With r²SCAN with HSE06 band edges, we obtain for a B vacancy defect in NdGa3(BO3)4 (neodymium gallium borate) in R32 (site 9e at 0.44 0 0.5) a zero phonon line (electron capture at charge -1) of 3.36 eV, a relaxation energy (electron capture at charge -1) of 3.51 eV, a mean phonon energy (electron capture at charge -1) of 53 meV and a classical barrier to nonradiative capture (electron capture at charge -1) of 0.00 eV.
With r²SCAN with HSE06 band edges, we obtain for W on the Sb site in double perovskite Ba2DySbO6 (remark: further charges may be stable) a zero phonon line (hole capture at charge 0) of 3.97 eV, a relaxation energy (hole capture at charge 0) of 0.97 eV, a mean phonon energy (hole capture at charge 0) of 85 meV, a lower bound on the Huang Rhys factor (hole capture at charge 0) of 11.4, a classical barrier to nonradiative capture (hole capture at charge 0) of 2.30 eV and an emission peak if radiative (hole capture at charge 0) of 2.99 eV.
Calculations on Sc on Be's site in BeCN2 in I-4m2 with r²SCAN with HSE06 band edges yield a zero phonon line (hole capture at charge 0) of 3.04 eV, a relaxation energy (hole capture at charge 0) of 1.00 eV, a mean phonon energy (hole capture at charge 0) of 95 meV, a lower bound on the Huang Rhys factor (hole capture at charge 0) of 10.5, a classical barrier to nonradiative capture (hole capture at charge 0) of 1.04 eV and an emission peak if radiative (hole capture at charge 0) of 2.04 eV.
Calculations on Nb on the Si site in Mg2Si2As3P in C2 with r²SCAN with HSE06 band edges yield a zero phonon line (electron capture at charge +1) of 1.06 eV, a relaxation energy (electron capture at charge +1) of 0.13 eV, a mean phonon energy (electron capture at charge +1) of 33 meV, a lower bound on the Huang Rhys factor (electron capture at charge +1) of 4.0, a classical barrier to nonradiative capture (electron capture at charge +1) of 1.61 eV and an emission peak if radiative (electron capture at charge +1) of 0.92 eV.
Calculations on interstitial O in hexagonal BaTiO3 in P63/mmc with r²SCAN with HSE06 band edges (remark: further charges may be stable; The perfect crystal gains by a distortion that a defect or a carrier set off in another calculation, so it is probably unstable at 0 K, and these numbers are for the undistorted form) yield a zero phonon line (hole capture at charge -2) of 1.71 eV and a classical barrier to nonradiative capture (hole capture at charge -2) of 0.06 eV.
Calculations on a Ti-on-Sr antisite defect in cubic strontium titanium trioxide in Pm-3m with r²SCAN with HSE06 band edges (remark: further charges may be stable; The perfect crystal gains by a distortion that a defect or a carrier set off in another calculation, so it is probably unstable at 0 K, and these numbers are for the undistorted form) yield a zero phonon line (hole capture at charge +1) of 2.64 eV, a relaxation energy (hole capture at charge +1) of 0.85 eV, a mean phonon energy (hole capture at charge +1) of 68 meV, a lower bound on the Huang Rhys factor (hole capture at charge +1) of 12.6, a classical barrier to nonradiative capture (hole capture at charge +1) of 0.93 eV and an emission peak if radiative (hole capture at charge +1) of 1.78 eV.
Calculations on N on the O site in HfTi3O8 in P-1 (site 2i at 0.04 0.04 0.38) with r²SCAN with HSE06 band edges (remark: further charges may be stable) yield a zero phonon line (electron capture at charge 0) of 2.92 eV, a relaxation energy (electron capture at charge 0) of 1.03 eV, a mean phonon energy (electron capture at charge 0) of 60 meV, a lower bound on the Huang Rhys factor (electron capture at charge 0) of 17.2, a classical barrier to nonradiative capture (electron capture at charge 0) of 0.88 eV and an emission peak if radiative (electron capture at charge 0) of 1.90 eV.
Calculations on Cr on Zn's site in Cd4ZnS5 in R3m with r²SCAN with HSE06 band edges (remark: further charges may be stable) yield a zero phonon line (electron capture at charge +1) of 1.26 eV, a relaxation energy (electron capture at charge +1) of 0.47 eV, a mean phonon energy (electron capture at charge +1) of 30 meV, a lower bound on the Huang Rhys factor (electron capture at charge +1) of 15.9, a classical barrier to nonradiative capture (electron capture at charge +1) of 0.32 eV and an emission peak if radiative (electron capture at charge +1) of 0.78 eV.
With r²SCAN with HSE06 band edges, we obtain for a Ca-on-Ti antisite defect in Ca4TiN4 in P-1 (remark: further charges may be stable) a zero phonon line (electron capture at charge -1) of 1.45 eV, a relaxation energy (electron capture at charge -1) of 0.41 eV, a mean phonon energy (electron capture at charge -1) of 49 meV, a lower bound on the Huang Rhys factor (electron capture at charge -1) of 8.3, a classical barrier to nonradiative capture (electron capture at charge -1) of 0.67 eV and an emission peak if radiative (electron capture at charge -1) of 1.04 eV.
With r²SCAN with HSE06 band edges, we obtain for a native Li interstitial in LiScO2 (lithium scandium oxide) in I41/amd (remark: further charges may be stable) a zero phonon line (hole capture at charge 0) of 5.27 eV, a relaxation energy (hole capture at charge 0) of 0.98 eV, a mean phonon energy (hole capture at charge 0) of 68 meV, a lower bound on the Huang Rhys factor (hole capture at charge 0) of 14.4, a classical barrier to nonradiative capture (hole capture at charge 0) of 4.71 eV and an emission peak if radiative (hole capture at charge 0) of 4.29 eV.
Calculations on C vacancy in Al5C3N in P63mc (site 2b at 1/3 2/3 0.98) with r²SCAN with HSE06 band edges (remark: further charges may be stable) yield a zero phonon line (hole capture at charge +1) of 1.33 eV, a relaxation energy (hole capture at charge +1) of 0.51 eV, a mean phonon energy (hole capture at charge +1) of 67 meV, a lower bound on the Huang Rhys factor (hole capture at charge +1) of 7.6, a classical barrier to nonradiative capture (hole capture at charge +1) of 0.33 eV and an emission peak if radiative (hole capture at charge +1) of 0.82 eV.
Calculations on Ta on the Zr site in 1T-zirconium disulphide in P-3m1 with DFT-HSE06 yield a zero phonon line (hole capture at charge 0) of 1.41 eV, a relaxation energy (hole capture at charge 0) of 0.28 eV, a mean phonon energy (hole capture at charge 0) of 38 meV, a lower bound on the Huang Rhys factor (hole capture at charge 0) of 7.4, a classical barrier to nonradiative capture (hole capture at charge 0) of 1.12 eV and an emission peak if radiative (hole capture at charge 0) of 1.12 eV.
With r²SCAN with HSE06 band edges, we obtain for a S vacancy defect in Ag2CdGeS4 in Pmn21 (site 4b at 0.23 0.83 0.88) (remark: further charges may be stable) a zero phonon line (electron capture at charge +2) of 1.03 eV, a relaxation energy (electron capture at charge +2) of 0.82 eV, a mean phonon energy (electron capture at charge +2) of 24 meV, a lower bound on the Huang Rhys factor (electron capture at charge +2) of 33.8 and a classical barrier to nonradiative capture (electron capture at charge +2) of 0.01 eV.
With r²SCAN with HSE06 band edges, we obtain for a Pt vacancy defect in PtSi3P2 in P1 (site 1a at 0 0 0) a zero phonon line (hole capture at charge -1) of 0.57 eV, a relaxation energy (hole capture at charge -1) of 0.22 eV, a mean phonon energy (hole capture at charge -1) of 27 meV, a lower bound on the Huang Rhys factor (hole capture at charge -1) of 8.4, a classical barrier to nonradiative capture (hole capture at charge -1) of 0.13 eV and an emission peak if radiative (hole capture at charge -1) of 0.35 eV.
With r²SCAN with HSE06 band edges, we obtain for Al on the Ge site in GeSi3O8 in P3221 (remark: further charges may be stable) a zero phonon line (electron capture at charge 0) of 4.50 eV, a relaxation energy (electron capture at charge 0) of 1.37 eV, a mean phonon energy (electron capture at charge 0) of 89 meV, a lower bound on the Huang Rhys factor (electron capture at charge 0) of 15.4, a classical barrier to nonradiative capture (electron capture at charge 0) of 1.79 eV and an emission peak if radiative (electron capture at charge 0) of 3.13 eV.
Calculations on Zr on the La site in La3YO6 in R-3 with r²SCAN with HSE06 band edges yield a zero phonon line (hole capture at charge 0) of 4.94 eV, a relaxation energy (hole capture at charge 0) of 0.99 eV, a mean phonon energy (hole capture at charge 0) of 59 meV, a lower bound on the Huang Rhys factor (hole capture at charge 0) of 16.7, a classical barrier to nonradiative capture (hole capture at charge 0) of 3.94 eV and an emission peak if radiative (hole capture at charge 0) of 3.95 eV.
Calculations on a Mo vacancy defect in WMo3Se8 in P-6m2 (site 2h at 1/3 2/3 0.25) with r²SCAN+rVV10 with HSE06 band edges yield a zero phonon line (electron capture at charge 0) of 1.01 eV, a relaxation energy (electron capture at charge 0) of 0.14 eV, a mean phonon energy (electron capture at charge 0) of 18 meV, a lower bound on the Huang Rhys factor (electron capture at charge 0) of 7.8, a classical barrier to nonradiative capture (electron capture at charge 0) of 1.35 eV and an emission peak if radiative (electron capture at charge 0) of 0.87 eV.
With DD-RSH-CAM, we obtain for Ta on Si's site in HfSiO4 in I41/amd a zero phonon line (hole capture at charge 0) of 6.12 eV, a relaxation energy (hole capture at charge 0) of 1.36 eV, a mean phonon energy (hole capture at charge 0) of 76 meV, a lower bound on the Huang Rhys factor (hole capture at charge 0) of 17.8, a classical barrier to nonradiative capture (hole capture at charge 0) of 4.17 eV and an emission peak if radiative (hole capture at charge 0) of 4.76 eV.
Calculations on Al on the Si site in Si2SeS3 in Cm with r²SCAN+rVV10 with HSE06 band edges (remark: further charges may be stable) yield a zero phonon line (electron capture at charge 0) of 2.25 eV, a relaxation energy (electron capture at charge 0) of 0.34 eV, a mean phonon energy (electron capture at charge 0) of 50 meV, a lower bound on the Huang Rhys factor (electron capture at charge 0) of 6.8, a classical barrier to nonradiative capture (electron capture at charge 0) of 2.71 eV and an emission peak if radiative (electron capture at charge 0) of 1.91 eV.
Calculations on Se vacancy in Cu2ZnSiSe2S2 in C2 with r²SCAN with HSE06 band edges yield a zero phonon line (hole capture at charge -1) of 1.16 eV, a relaxation energy (hole capture at charge -1) of 0.19 eV, a mean phonon energy (hole capture at charge -1) of 29 meV, a classical barrier to nonradiative capture (hole capture at charge -1) of 1.24 eV, an emission peak if radiative (hole capture at charge -1) of 0.97 eV and an emission width at 300 K (hole capture at charge -1) of 0.24 eV.
Calculations on a native Se interstitial in B3 magnesium selenide with r²SCAN+rVV10 with HSE06 band edges yield a zero phonon line (electron capture at charge +1) of 2.99 eV, a relaxation energy (electron capture at charge +1) of 0.42 eV, a mean phonon energy (electron capture at charge +1) of 33 meV, a lower bound on the Huang Rhys factor (electron capture at charge +1) of 12.7, a classical barrier to nonradiative capture (electron capture at charge +1) of 3.92 eV and an emission peak if radiative (electron capture at charge +1) of 2.57 eV.
Calculations on N on the O site in RbZr2(PO4)3 (rubidium zirconium phosphate) in R-3c (site 36f at 0.05 0.21 0.2) with r²SCAN with HSE06 band edges yield a zero phonon line (electron capture at charge 0) of 3.72 eV, a relaxation energy (electron capture at charge 0) of 1.57 eV, a mean phonon energy (electron capture at charge 0) of 79 meV, a lower bound on the Huang Rhys factor (electron capture at charge 0) of 19.9 and an emission peak if radiative (electron capture at charge 0) of 2.14 eV.
Calculations on an As-on-O antisite defect in Sr4SbAsO in I4mm with r²SCAN+rVV10 with HSE06 band edges yield a zero phonon line (hole capture at charge -1) of 1.55 eV and a relaxation energy (hole capture at charge -1) of 1.30 eV.
Calculations on an Al-on-Si antisite defect in MgAl2SiN4 in I-42m with r²SCAN with HSE06 band edges (remark: further charges may be stable) yield a zero phonon line (electron capture at charge 0) of 3.24 eV, a relaxation energy (electron capture at charge 0) of 0.72 eV, a mean phonon energy (electron capture at charge 0) of 76 meV, a lower bound on the Huang Rhys factor (electron capture at charge 0) of 9.6, a classical barrier to nonradiative capture (electron capture at charge 0) of 2.20 eV and an emission peak if radiative (electron capture at charge 0) of 2.52 eV.